Simulation summary

NaLaRh2O6 (space group Pmn21), double counting: following, bands: r2scan, kelvin: 600; r²SCAN+DMFT at 600 K, paramagnetic, with an assumed rate for phonons (remark: with mostly assumed scattering); DMFT-calculated specific electrical resistance at 600 K 228 micro-ohm cm
MnFeGa (space group P3m1), double counting: fixed, bands: r2scan, kelvin: 600; r²SCAN+DMFT at 600 K with a fixed double counting, paramagnetic, with an assumed rate for phonons; DMFT-calculated specific electrical resistance at 600 K 204 micro-ohm cm; paramagnetic-state thermoelectric power at 600 K from dynamical mean-field theory 0.0 μV K⁻¹